Computed values

r²SCAN, Reuss's bound at 300 K run on Co20Al3B6 (Fm-3m, #225) finished: r2SCAN Reuss-averaged bulk modulus at 300 K = 212.5 GPa
r²SCAN, Reuss's bound at 300 K run on ZrGeSi (Cmcm, #63) finished: r2SCAN Reuss-averaged bulk modulus at 300 K = 117.6 GPa